rhombohedral Hg3Sn2Se2Te3 (space group R3m); MACE-MPA-0 (machine-learned potential); unit cell volume (hexagonal axes): 859.1 Å³; number of atoms in the cell: 30; volume per atom: 28.64 Å³
tetragonal ordered SrHf0.5Ti0.5O3 (space group I4/m); DFT (PBEsol); unit cell volume: 252.5 Å³; number of atoms in the cell: 20
monoclinic ZrMo5N6 (space group C2/m); DFT (PBE); unit cell volume (Z = 2): 252.1 Å³
monoclinic YCo(BO3)2 (space group C2/c); r²SCAN+U; unit cell volume (Z = 4): 380.4 Å³
Mn2RuPtP2 (space group Pmn21); DFT (PBEsol); unit cell volume: 156.8 Å³; number of atoms in the cell: 12
tetragonal LaMgCoGa2 (space group P4/mmm); DFT (r2SCAN); unit cell volume: 100.2 Å³; number of formula units Z: 1
monoclinic CuInGa3 (space group P2_1/m); DFT (r2SCAN); unit cell volume: 178.0 Å³; number of atoms in the cell: 10
cubic Nb3Ir (space group Pm-3n); DFT (PBEsol); unit cell volume: 133.4 Å³; number of atoms in the cell: 8
trigonal AuCu5Sn6 (space group P-3m1); AM05; unit cell volume (12 atoms): 227.2 Å³
rhombohedral zinc selenite (ZnSeO3) (space group R-3); r²SCAN+rVV10; unit cell volume (hexagonal axes, 30 atoms): 390.3 Å³; volume per atom: 13.01 Å³
trigonal CdMgSSe (space group P3m1); DFT (PBEsol); unit cell volume: 101.7 Å³; number of formula units Z: 1; volume per atom: 25.43 Å³
Sb2O5 (space group I4/mmm); SevenNet-l3i5 (machine-learned potential); unit cell volume (14 atoms): 265.6 Å³
Sn5S6 (space group C2/m); r²SCAN+rVV10; unit cell volume: 570.0 Å³; number of formula units Z: 2; volume per atom: 25.91 Å³
orthorhombic IrCo2 (space group Immm); DFT (PBE); unit cell volume (Z = 2): 72.12 Å³
MgZn2O3 (space group I4/mmm); rigid-ion Morse (force field); unit cell volume: 110.5 Å³; number of formula units Z: 2
tetragonal AgBiO2 (space group P4mm); DFT (PBE); unit cell volume (Z = 1): 65.68 Å³; volume per atom: 16.42 Å³
monoclinic CoBr2·6H2O (space group C2/m); r²SCAN+U+rVV10; unit cell volume: 422.1 Å³; number of atoms in the cell: 42
monoclinic RuIrNi3Al5 (space group Cm); hybrid DFT (HSE06); unit cell volume: 267.6 Å³; number of atoms in the cell: 20
Li5Sn (space group Cmmm); DFT (r2SCAN); unit cell volume: 220.7 Å³; number of formula units Z: 2
tetragonal AuAlS2 (space group I-42d); vdW-DF3-opt1; unit cell volume (Z = 4): 331.1 Å³
trigonal MnFeCoNi (space group P3m1); DFT (PBEsol); unit cell volume: 40.64 Å³; number of atoms in the cell: 4
tetragonal GdAg2 (space group I4/mmm); vdW-DF2; unit cell volume (6 atoms): 149.0 Å³
Li2V8Au3H7 (space group Cmme); DFT (PBEsol); unit cell volume (Z = 4): 782.4 Å³
Ba2GeS4 (space group Pnma); r²SCANh; unit cell volume: 769.2 Å³; number of formula units Z: 4; volume per atom: 27.47 Å³
Ruddlesden-Popper Sr3Mn2O7; revPBE; unit cell volume: 306.3 Å³; number of atoms in the cell: 24
C15 LaNi2; hybrid DFT (HSE06); unit cell volume (24 atoms): 392.6 Å³
rhombohedral Rb4HgP2 (space group R-3m); DFT (r2SCAN); unit cell volume (hexagonal axes, Z = 3): 845.4 Å³
orthorhombic SnSi3Ge4 (space group Pmm2); DFT (r2SCAN); unit cell volume: 184.2 Å³; number of formula units Z: 1
NiMnF4 (space group P21/c); r²SCAN+U; unit cell volume: 132.8 Å³; number of formula units Z: 2
LiSr2CeSe4 (space group P2/m); r²SCAN+rVV10; unit cell volume (8 atoms): 223.9 Å³
BaSr3Pt4Ni4 (space group Pmm2); DFT (PBEsol); unit cell volume: 216.6 Å³; number of atoms in the cell: 12
tetragonal WTeO6 (space group P4/mmm); SevenNet-0 (machine-learned potential); unit cell volume (8 atoms): 113.4 Å³